LiLaSi (space group P-62m) by HSE06 => computed band gap 0.00 eV
Ru8Rh intermetallic (space group I4/mmm) by r2SCAN => shear modulus 199 GPa, Young's modulus 498 GPa
Ba6Te2Se3S (space group C2/m), holes by HSE06+SOC => highest power factor over relaxation time (with a coefficient of at least 100 microvolt per K, 300 K) 5.2 ×10¹⁰ W/(m K² s)
magnesium chromium fluoride (MgCrF5) (space group P2_12_12_1) by r²SCAN+U => magnetisation 0.44 T
BaS(100) (Fm-3m)/Ba5Sb4(001) (Cmce) heterojunction by r²SCAN+rVV10 with HSE06 band edges => valence offset (film less substrate) -2.18 eV, conduction offset (film less substrate) 0.172 eV
YInSn intermetallic (space group Cmcm) by r2SCAN => states at Fermi level with spin-orbit coupling 0.53 per eV per atom
YOF (space group Pbca) by r2SCAN => elastic constant (C11) 288 GPa, elastic constant (C12) 72.1 GPa, elastic constant (C13) 70.7 GPa, elastic constant (C22) 282 GPa, elastic constant (C23) 71.8 GPa, elastic constant (C33) 296 GPa
InGa6P5As2 (space group R3m), neutral Ga vacancy (site 3 of 6), 42-atom cell, from the pure elements by r2SCAN (remark: doubtful) => formation energy 2.29 eV